Simulation summary

tetragonal Ga₅CoNd in P4/mmm / r²SCAN with the coupling to phonons / Sommerfeld constant from r2SCAN with any spin-orbit coupling correction included: 5.73 mJ/(mol K²)
tetragonal In₆YLa in P4/mmm / r²SCAN with the coupling to phonons / Sommerfeld constant from r2SCAN with any spin-orbit coupling correction included: 14.87 mJ/(mol K²)
hexagonal InMgY in P6₃/mmc / r²SCAN with the coupling to phonons / Sommerfeld constant from r2SCAN with any spin-orbit coupling correction included: 1.42 mJ/(mol K²)
tetragonal RhLi₅N₄ in P4/m, spin-orbit: if heavy / r²SCAN with the coupling to phonons / Sommerfeld constant from r2SCAN with any spin-orbit coupling correction included: 8.41 mJ/(mol K²)